Simulation summary

With HSE06, we obtain for MoV$_2$O$_8$ (Cmm2, orthorhombic) a computed lowest direct band-gap energy E$_{dir}$ of 2.677 eV. Calculations on InAu$_2$Ge (R$\bar{3}$m, rhombohedral) with r2SCAN yield an unscreened free-electron (Drude) plasma energy of 9.07 eV, a lowest unscreened intraband plasma energy over electric-field directions of 8.37 eV, a lowest plasmon energy of 10.73 eV, a negative of the ratio of the real to the imaginary part of the permittivity at 633 nm of 1.3, a solar energy absorption of an opaque layer of 15 % and a daylight transmission at 10 nm thickness of 17 %. With r2SCAN, we obtain for Eu$_4$SrO$_5$ (I4/m, tetragonal) a cell volume per atom of 16.3 A^3/atom. Calculations on LiCa3AlAs2Se2 (P21/c) with r2SCAN+rVV10 yield a cell volume per atom of 23.1 A^3/atom. With r2SCAN+rVV10, we obtain for an ordered La$_3$PSe$_{1.5}$S$_{0.5}$(100) slab (C2/m, monoclinic) (terminated by La$_2$SeS over La$_2$PSe) a vacuum work function of 2.19 eV. Calculations on CsYGe2Cl8 (P-1) with r2SCAN+rVV10 yield a distance between the nearest germanium and chlorine atoms of 2.23 Å, a distance between the nearest yttrium and chlorine atoms of 2.58 Å and a distance between the nearest cesium and chlorine atoms of 3.46 Å. Calculations on yttrium nickel borocarbide (I4/mmm, tetragonal) with r2SCAN+rVV10 yield a speed of sound for longitudinal waves of 7.04 km s⁻¹, a transverse sound velocity v$_t$ of 3.65 km s⁻¹ and a Debye temperature (Θ$_D$) of 547 K. When it is measured, the Debye temperature is 525 K (300 K, from elastic constants, RVS). With r2SCAN, we obtain for Sc3TiNi4 (P4/mmm) (remark: metallic, and in good metals electrons carry most of the heat) a ratio of bulk to shear moduli (K/G) of 2.49, a speed of longitudinal sound waves of 5.82 km s⁻¹, a transverse sound velocity of 2.98 km s⁻¹, an average speed of sound of 3.34 km s⁻¹, a Debye temperature (Θ$_D$) of 403 K and a κ$_L$,min of 1.1 W/m-K. Calculations on holes in the valence band of ilmenite-type SnTiO$_3$ (R$\bar{3}$, rhombohedral) with r2SCAN+SOC yield a (S²σ/τ)_max at room temperature of 2.8 ×10¹⁰ W/(m K² s), a (S²σ/τ)_max at T = 600 K of 7.7 ×10¹⁰ W/(m K² s) and a (S²σ/τ)_max at T = 900 K of 14 ×10¹⁰ W/(m K² s). Calculations on AuAsTe2 (P2) with r2SCAN+rVV10 yield a C$_{11}$ of 47.4 GPa, a C$_{12}$ of 14.6 GPa, a C$_{13}$ of 23.5 GPa, a C$_{22}$ of 29.8 GPa, a C$_{23}$ of 20.1 GPa and a C$_{33}$ of 79.3 GPa. With HSE06, we obtain for pyrite-type tin(IV) oxide (Pa$\bar{3}$, cubic) (+1% [111] uniaxial strain, lateral dimensions fixed) a minimum optical phonon frequency ω$_{min}$ at the Γ point (imaginary modes negative) of 115.6 cm⁻¹. With r2SCAN, we obtain for ZnLi$_2$K$_3$F$_8$ (C2/m, monoclinic) an E$_f$ of -2.75 eV atom⁻¹. With r2SCAN, we obtain for GaZrSc (P6$_3$/mmc, hexagonal) an absolute value of eQV_zz/h at the zirconium nucleus of 11.4 MHz, a highest nuclear quadrupole resonance frequency of zirconium of 3.41 MHz, an electric field gradient V$_{zz}$ at Ga of 2.71 ×10²¹ V/m², a η of the EFG at Ga of 0.33, an absolute value of eQV_zz/h at the gallium nucleus of 11.2 MHz and a highest nuclear quadrupole resonance frequency of gallium of 5.70 MHz. With HSE06+D3(BJ), we obtain for TeOH$_2$ (Pca2$_1$, orthorhombic) (remark: doubtful: it includes the strain energy of another functional's geometry) an E$_f$ of -0.03 eV atom⁻¹. With PBEsol, we obtain for Hf substituting for Ti in 1T-TiS2 (P-3m1) (1 in 9) (remark: doubtful: it includes the strain energy of another functional's geometry) a substitution energy of -0.62 eV. Calculations on InRuNb$_6$ (Pm$\bar{3}$, cubic) with rVV10 yield a mean density of states in a window of roughly ±0.4 eV centred on E$_F$ of 0.811 states/eV per atom. Calculations on RaSO$_4$ (Pnma, orthorhombic) with r2SCAN yield a formation energy relative to the convex hull of 0.0 meV/atom, an E$_{coh}$ of 5.05 eV atom⁻¹, a volumetric mass density of 5.74 g/cm^3 and a formation energy per atom including spin-orbit coupling of -2.412 eV atom⁻¹. As measured, it has a density of 5.77 g/cm³ and a formation enthalpy of -352 kcal/mol (298 K). Calculations on an InN (0001)A (P6$_3$mc)/Ge$_2$Sb$_2$Te$_5$ (0001) (P$\bar{3}$m1) junction with r2SCAN+rVV10 yield a work of interfacial separation of 1.04 J/m2, a shortest nearest-neighbor distance across the interface of 2.03 Å and an interfacial dipole energy of -0.08 eV. Calculations on AlBe$_4$O$_4$N (R$\bar{3}$m, rhombohedral) with AFQMC on cohesion (against r2SCAN) yield an AFQMC correction to the cohesive energy of -0.11 eV atom⁻¹. With r2SCAN+rVV10, we obtain for Nb(110) on NiSi(011) (MnP structure) an interface distance d$_{int}$ of 1.63 Å. With r2SCAN, we obtain for NpCe$_2$N$_4$ (Pbam, orthorhombic) a magnetisation μ$_{0M}$ of 0.33 T and a degree of spin polarisation at the Fermi energy of 100 %. With r2SCAN+U+rVV10, we obtain for PdFeCl$_6$ (C2/c, monoclinic) a magnetization M of 0.00 μ_B/atom. Calculations on Mn$_3$Nb$_3$C (I4$_1$md, tetragonal) (double counting: fixed, bands: pbesol, kelvin: 600) with PBEsol+DMFT at 600 K with a fixed double counting yield a percentage of magnetic-ion-derived states at the poorer edge of the DMFT gap E$_g$, reported as 0 if E$_g$ is zero or set by a wide band of 0.00 %. With PBEsol, we obtain for Mn3Fe2Ni2 (Imm2) (at 15 GPa) (remark: doubtful) a lattice constant a of 2.374 Å, a b-axis length of 3.458 Å, a unit-cell edge length c of 16.76 Å, a volumetric mass density of 9.507 g/cm^3 and a ⟨d$_{NN}$⟩ of 2.371 Å.